First-principles data

Compound & Symmetry & Theory & Result \\
\hline
Rh2Co3Se8 & C2/m & DFT-r2SCAN & volume of the conventional unit cell 476.6 Å³; number of formula units Z 2 \\
SnZnRb2Te4 & I-42m & DFT (LDA) & unit-cell volume (16 atoms) 522.8 Å³; volume per atom 32.67 Å³ \\
NiIrZrMg & F-43m & rSCAN & unit cell volume 252.0 Å³; number of formula units Z 4 \\
SnMn2S4 & Imma & DFT-r2SCAN & cell volume V 583.5 Å³; number of formula units Z 4 \\
PuCe3O4Cl4 & P4mm & r2SCAN+U & unit-cell volume (Z = 1) 227.6 Å³ \\
In2Zn3S6 & P3m1 & DFT-PBE & cell volume V 244.8 Å³; number of formula units Z 1 \\
FeKCl3 & C2/m & r2SCAN+U+rVV10 & cell volume V (20 atoms) 536.2 Å³ \\
IrAgCs2F6 & Fm-3m & DFT-r2SCAN & cell volume V 704.4 Å³; number of formula units Z 4 \\